Simulation summary

NiFeO5P [#62] by r2SCAN+U -> formation energy relative to the convex hull 0.0 meV atom⁻¹, ρ 4.33 g/cc
thallium beryllium chromium telluride (TlBeCrTe3) [#11] by r2SCAN+rVV10 -> formation energy relative to the convex hull 58 meV atom⁻¹, cohesive energy (E_coh) 3.30 eV per atom, ρ 6.53 g/cc, energy of formation including the spin-orbit interaction -0.355 eV per atom
C19H16BrOP [#4] by r2SCAN+rVV10 -> formation energy relative to the convex hull 224 meV atom⁻¹, cohesive energy (E_coh) 5.07 eV per atom, ρ 1.51 g/cc
rubidium plutonium bromide (Rb2PuBr6) [#225] by r2SCAN+U -> formation energy relative to the convex hull 0.0 meV atom⁻¹, ρ 4.48 g/cc
rubidium tin vanadium iodide (Rb2SnVI6) [#225] by r2SCAN+U+rVV10 -> formation energy relative to the convex hull 82 meV atom⁻¹, ρ 4.40 g/cc, energy of formation including the spin-orbit interaction -0.990 eV per atom
cesium bismuth sulfide (Cs4Bi2S5) [#8] by r2SCAN+rVV10 -> formation energy relative to the convex hull 58 meV atom⁻¹, cohesive energy (E_coh) 3.17 eV per atom, ρ 4.34 g/cc, energy of formation including the spin-orbit interaction -0.983 eV per atom
Al2GeO4F2 [#62] by r2SCAN meta-GGA -> formation energy relative to the convex hull 0.0 meV atom⁻¹, cohesive energy (E_coh) 5.73 eV per atom, ρ 4.16 g/cc
cesium terbium actinium selenide (Cs3TbAc2Se6) [#12] by r2SCAN+rVV10 (remark: 4f levels left out) -> formation energy relative to the convex hull 13 meV atom⁻¹, ρ 5.69 g/cc, energy of formation including the spin-orbit interaction -2.059 eV per atom
SrTl2SiO4 [#31] by r2SCAN+rVV10 -> formation energy relative to the convex hull 89 meV atom⁻¹, cohesive energy (E_coh) 5.11 eV per atom, ρ 6.48 g/cc, energy of formation including the spin-orbit interaction -2.218 eV per atom
potassium calcium plutonium oxide (KCa2PuO6) [#146] by r2SCAN+U -> formation energy relative to the convex hull 50 meV atom⁻¹, ρ 4.85 g/cc
BSe (boron monoselenide) [#166] by r2SCAN+rVV10 -> formation energy relative to the convex hull 12 meV atom⁻¹, cohesive energy (E_coh) 4.73 eV per atom, ρ 4.59 g/cc
dysprosium thulium silver telluride (DyTmAg2Te4) [#35] by r2SCAN+rVV10 (remark: 4f levels left out) -> formation energy relative to the convex hull 0.0 meV atom⁻¹, ρ 7.65 g/cc, energy of formation including the spin-orbit interaction -1.051 eV per atom
VHBr4 [#15] by r2SCAN+U+rVV10 -> formation energy relative to the convex hull 52 meV atom⁻¹, ρ 3.58 g/cc
La2MgWO6 [P-1] by r2SCAN+U -> formation energy relative to the convex hull 40 meV atom⁻¹, ρ 7.61 g/cc
SiSe2 [P21/c] by r2SCAN+rVV10 -> formation energy relative to the convex hull 0.0 meV atom⁻¹, cohesive energy (E_coh) 3.91 eV per atom, ρ 3.65 g/cc [measured: SiSe2 (Ibam): density 3.65 g/cm³; SiSe2 (phase not stated): cohesive energy 3.61 eV per atom (heats of formation)]
rubidium holmium oxide (RbHoO2) [#166] by r2SCAN meta-GGA (remark: 4f levels left out) -> formation energy relative to the convex hull 0.0 meV atom⁻¹, ρ 6.98 g/cc